compound	symmetry	case	theory	remark	energy relative to the R32 ordering with 67% unlike pairs [meV/atom]
Ba2SrCu3As3	R32	R32 order with 58% unlike pairs	HSE	doubtful: it includes the strain energy of another functional's geometry	-1.377